First-principles data

In2Sb2Se3Te3 [R3m] by PBE+D3(BJ) -> volume of the unit cell (hexagonal axes, 30 atoms) 843.4 Å³, volume per atom 28.11 Å³
GaBr2I [C2/m] by rev-vdW-DF2 -> volume of the unit cell (8 atoms) 269.5 Å³
Heusler TiPd2Al by HSEsol -> volume of the unit cell (Z = 4) 233.5 Å³
orthorhombic nickel germanide [Pnma] by DFT (PBEsol) -> volume of the unit cell 104.8 Å³, number of atoms in the cell 8
PtAu4Ag [Cmc21] by PET-OMAD-S (machine-learned potential) -> volume of the unit cell (24 atoms) 396.1 Å³
TaAlCu4 [F-43m] by mBEEF -> volume of the unit cell 308.3 Å³, number of atoms in the cell 24
CoAl8 [I4/mmm] by DFT (r2SCAN) -> volume of the unit cell 267.0 Å³, number of atoms in the cell 18
aluminium monoxide [I4/mmm] by HISS -> volume of the unit cell 100.8 Å³, number of formula units Z 4, volume per atom 12.60 Å³
LaRhPt2 [R-3m] by DFT (r2SCAN) -> volume of the unit cell (hexagonal axes) 679.0 Å³, number of formula units Z 9
Ge2Si [Imma] by GFN1-xTB (tight binding) -> volume of the unit cell 281.9 Å³, number of formula units Z 4, volume per atom 23.49 Å³
BaIr2B2 [I4/mmm] by PET-MAD-S 1.6 (machine-learned potential) -> volume of the unit cell (Z = 2) 177.7 Å³, volume per atom 17.77 Å³
Fe6CoPtNi4 [Amm2] by EAM (force field) -> volume of the unit cell (Z = 2) 275.4 Å³